First-principles data

MgTi3N4 (Cmmm)
functional: r²SCAN, quasi-harmonic to first order
average linear CTE at room temperature (r2SCAN): 8.0 ppm/K
r²SCAN mean coefficient of linear thermal expansion (CLTE) between 300 and 1000 K: 9.76 ppm/K
r2SCAN-calculated mean Grüneisen constant at room temperature: 1.90
r2SCAN thermal pressure coefficient at room temperature: 6.01 MPa/K